| formula | space group | theory | CV,m at 50 K [J/(mol K)] | CV,m at 100 K [J/(mol K)] | CV,m at 200 K [J/(mol K)] | CV,m at 298 K [J/(mol K)] | CV,m at 600 K [J/(mol K)] | CV,m at 1000 K [J/(mol K)] |
|---|---|---|---|---|---|---|---|---|
| ScPtIn | P6̄2m, no. 189 | r2SCAN | 29.7 | 55.2 | 68.7 | 72.0 | 74.1 | 74.7 |
| Mg₃Ni₂Ga | Fd3̄m, no. 227 | r2SCAN | 25.8 | 81.0 | 125.4 | 138.0 | 146.4 | 148.8 |
| Ba₂SiSe₂S₂ | P2₁/m, no. 11 | r2SCAN+rVV10 | 68.6 | 114.1 | 147.7 | 160.3 | 170.8 | 172.9 |
| LiRuIn₂ | Fm3̄m, no. 225 | r2SCAN | 33.2 | 63.2 | 85.6 | 92.4 | 98.0 | 99.2 |
| CaAgAs | Pnma, no. 62 | r2SCAN | 29.4 | 54.9 | 68.7 | 72.0 | 74.1 | 74.7 |
| UFe₃B₂ | P6/mmm, no. 191 | r2SCAN | 25.8 | 60.0 | 100.8 | 121.8 | 141.0 | 146.4 |
| PbIBr | Pnma, no. 62 | r2SCAN+rVV10 | 51.3 | 67.2 | 72.9 | 73.8 | 74.7 | 74.7 |
| MgCN2 | I-42d | r2SCAN | 10.8 | 26.4 | 49.6 | 63.6 | 81.6 | 90.8 |
| Fe(TeO3)F | P21/c | r2SCAN+U | 19.8 | 52.2 | 96.0 | 117.6 | 139.8 | 145.8 |
| Rb₂AgBr₃ | Pnma, no. 62 | r2SCAN+rVV10 | 97.8 | 132.0 | 144.6 | 147.6 | 149.4 | 149.4 |
| Mn3Cr3O8 | C2/m | r2SCAN+U | 22 | 83 | 196 | 260 | 322 | 339 |
| Li₂ZnCl₄ | Pnma, no. 62 | r2SCAN | 49.7 | 105.7 | 149.1 | 162.4 | 171.5 | 173.6 |
| orthorhombic Lu₂W₃O₁₂ | - | r2SCAN | 95 | 180 | 274 | 320 | 384 | 408 |
| BaY₂O₄ | Pnma, no. 62 | r2SCAN | 25.9 | 70.0 | 125.3 | 147.7 | 167.3 | 171.5 |
| YAgHfS4 | Imma | r2SCAN | 49.7 | 99.4 | 146.3 | 161.0 | 170.8 | 173.6 |
| Ca₄Hf₄O₁₁ | Pm, no. 6 | r2SCAN | 68 | 180 | 321 | 386 | 446 | 464 |
| VRhAs | Pnma, no. 62 | r2SCAN | 13.8 | 41.7 | 63.3 | 69.3 | 73.5 | 74.4 |
| Ca3Cr2Si3O12 | Ia-3d | r2SCAN+U | 20 | 98 | 248 | 338 | 444 | 478 |
| mullite-type GdMn₂O₅ | - | r2SCAN+U | 16.0 | 50.4 | 112.8 | 148.0 | 184.0 | 193.6 |
| TbCu3Fe4O12 | Im-3 | r2SCAN+U | 44 | 140 | 296 | 380 | 464 | 486 |
| BiScO₃ | Pnma, no. 62 | r2SCAN | 21.5 | 48.0 | 86.5 | 103.5 | 118.5 | 122.5 |
| MgGa₂Te₄ | I4̄2m, no. 121 | r2SCAN+rVV10 | 73.5 | 124.6 | 158.2 | 166.6 | 172.9 | 173.6 |
| Bi₃ScS₆ | P2₁/m, no. 11 | r2SCAN+rVV10 | 81 | 156 | 216 | 233 | 245 | 248 |
| MoN | P6₃/mmc, no. 194 | r2SCAN | 3.4 | 13.6 | 29.2 | 37.8 | 46.2 | 48.6 |